## FeMoO4Cl (P4/nmm)
r2SCAN+U+rVV10 results
remark: has imaginary modes
most negative phonon frequency: -38 1/cm
ω_max: 991 1/cm

## Pd4AgGaP (P4/mmm)
HSE06 hybrid DFT results
wavenumber of the lowest-lying optical phonon at the Brillouin zone centre (negative if imaginary): 71.48 1/cm

## Cmc21 K2S3(100) on R-3m CdCl2(0001)
r2SCAN+rVV10 results
W_sep: 0.10 J/m²
shortest nearest-neighbor distance across the interface: 3.21 angstrom
interfacial dipole: 0.32 eV

## ZrCO4 (P-1)
r2SCAN+rVV10 results
cell volume per atom: 12.4 Å^3/atom

## Na2Ni(C5O5)2·6H2O (P-1)
r2SCAN+U+rVV10 results
saturation magnetisation μ_0M_s: 0.058 T

## Ag2SnSe3 (Cmc2_1)
r2SCAN+rVV10 results
elastic constant C11: 57.7 GPa
elastic constant C12: 42.6 GPa
elastic constant C13: 38.7 GPa
elastic constant C22: 65.1 GPa
elastic constant C23: 41.1 GPa
elastic constant C33: 76.9 GPa

## Li2BaMg2Ge2 (R-3m)
r2SCAN + SOC results
remark: The undoped crystal's own electrons and holes change the coefficient by 10 μV/K or more up to 10²⁰ per cm³ at 300 K, up to 10²⁰ at 600 K and up to 10²⁰ at 900 K, and the second set's often at heavier doping and lower temperature too. Those values, of which some even have their sign reversed, hang on the overlap, and on giving electrons and holes the same relaxation time. r2SCAN can close a real gap. HSE06 gives these bands no gap
a-axis electrical conductivity per relaxation time σ/τ of the undoped material at 300 K: 9.3 ×10¹⁸ per Ω m s
a-axis electrical conductivity per relaxation time σ/τ of the undoped material at 600 K: 14 ×10¹⁸ per Ω m s
a-axis electrical conductivity per relaxation time σ/τ of the undoped material at 900 K: 19 ×10¹⁸ per Ω m s
intrinsic c-axis conductivity normalised by the relaxation time τ at 300 K: 9.8 ×10¹⁸ per Ω m s
intrinsic c-axis conductivity normalised by the relaxation time τ at 600 K: 14 ×10¹⁸ per Ω m s
intrinsic c-axis conductivity normalised by the relaxation time τ at 900 K: 18 ×10¹⁸ per Ω m s

## TaTi2N3 (R32)
PET-OMat-S (machine-learned potential) results
cell volume per atom: 10.2 Å^3/atom

## La3IrAu2 (C2/m)
r2SCAN meta-GGA results
400–700 nm absorption cross section per volume of a sphere in water in the small-particle limit: 24 μm²/μm³
700–1350 nm absorption cross section per volume of a sphere in water in the small-particle limit: 4.0 μm²/μm³